Simulation summary

Formula & Space group & Method & Result \\
\hline
cubic NiScAs & F$\bar{4}$3m & DFT-r2SCAN & highest thickness-shear piezoelectric coupling K² 1.1 %; maximum e$_{31}$,f 0.41 C/m²; (e$_{31}$,f²/ε)_max 0.97 GPa \\
orthorhombic CoMnMo & Imma & DFT-r2SCAN & σ$_{abs}$/V for a small spherical nanoparticle in water at λ = 400–700 nm 8.1 μm²/μm³; σ$_{abs}$/V for a small spherical nanoparticle in water at λ = 700–1350 nm 2.8 μm²/μm³ \\